Calculated properties

formula & symmetry & case & functional & remark & result \\
\hline
Al3AuO6 & P-1 & at 2 GPa & HSE06 & - & calculated smallest direct gap 3.415 eV; median energy of the optical transitions 9.535 eV \\
Y₆FeSi₂S₁₄ & P3 & - & r2SCAN & - & free path beyond which half of the heat is carried at 300 K by the Boltzmann equation in r2SCAN 15.4 nm; share of the heat-carrying phonons' scattering that is by four-phonon collisions at 300 K by the Boltzmann equation in r2SCAN 9.0 % \\
ordered Mg₀.₅Hg₀.₅S & P3m1 & - & HSE06 & - & calculated band gap 1.73 eV \\
Gd4Co3Ga16 & P4/mmm & - & r2SCAN & - & formation energy -0.50 eV/atom \\
BaAgInSn2 & I4mm & - & r2SCAN & - & electrons per atom (filled shells, In 5p) 2.3; band centre from the Fermi level (filled shells, In 5p) -2.91 eV; electrons per atom (filled shells, Sn 5s) 1.6; band centre from the Fermi level (filled shells, Sn 5s) -7.03 eV; electrons per atom (filled shells, Sn 5p) 2.9; band centre from the Fermi level (filled shells, Sn 5p) -2.61 eV \\
CaGaGe(0001) slab & P6₃/mmc & terminated by a half-occupied layer of Ca, with Ge beneath & r2SCAN & - & surface energy 0.96 J/m2 \\
CaPd₄Bi₂ & P4₂/mnm & - & r2SCAN & - & width of hyperbolic range 0.00 eV; mean interband ε2 from 800 to 2500 nm 46 \\
MoO3-II & P21/m & at 600 K & r2SCAN+rVV10 & - & lattice thermal conductivity (a) 5.9 W/(m K); lattice thermal conductivity (b) 6.9 W/(m K); lattice thermal conductivity (c) 1.8 W/(m K) \\
Cs₃BiU₂S₉ & P3̄m1 & - & HSE06 & - & calculated band gap 1.26 eV \\
ordered NbNiSi₀.₅Ge₀.₅ & Imma & - & HSE06 & doubtful: the k-mesh, or the interpolation on it, may be too coarse & density of states within about 0.4 eV of the Fermi level 0.548 states/eV per atom \\
PbF₂(110) on a ZnSe(110) substrate & - & - & r2SCAN+rVV10 & - & work of separation 0.649 J/m²; shortest distance across 1.97 Å; interface dipole -1.57 eV \\
Ca5SeS4 & C2/m & S vacancy, site 4i at 0.4 0 0.1 & r2SCAN with HSE06 band edges & further charges may be stable & unpaired electrons (charge +2) 0.00; unpaired electrons (charge +1) 1; unpaired electrons (charge 0) 0.00 \\